[r2SCAN meta-GGA] Rh4Zn3As (P4/mmm): unscreened Drude plasma frequency ħω_p = 4.16 eV, minimum unscreened plasma energy over polarizations = 3.95 eV, energy of the lowest plasmon mode = 19.28 eV, solar absorptance of an opaque sample = 45 %, luminous transmittance of a 10 nm thick film = 21 %, spectral width of the indefinite-permittivity range = 0.00 eV
[r2SCAN+rVV10] Br3F2Tl4 (#12): unscreened Drude plasma frequency ħω_p = 1.71 eV, minimum unscreened plasma energy over polarizations = 0.63 eV, energy of the lowest plasmon mode = 9.95 eV, solar absorptance of an opaque sample = 79 %, luminous transmittance of a 10 nm thick film = 84 %, spectral width of the indefinite-permittivity range = 0.27 eV
[r2SCAN meta-GGA] SrY4S5 (C2/m): unscreened Drude plasma frequency ħω_p = 4.21 eV, minimum unscreened plasma energy over polarizations = 3.15 eV, energy of the lowest plasmon mode = 2.73 eV, transparency window width above the plasmon energy = 1.16 eV, quasi-static Q_LSPR (−ε_1/ε_2) at 633 nm = 2.5, solar absorptance of an opaque sample = 31 %
[r2SCAN+rVV10] NaTeI4 (I-4m2): unscreened Drude plasma frequency ħω_p = 3.98 eV, minimum unscreened plasma energy over polarizations = 0.24 eV, energy of the lowest plasmon mode = 3.34 eV, transparency window width above the plasmon energy = 0.00 eV, solar absorptance of an opaque sample = 47 %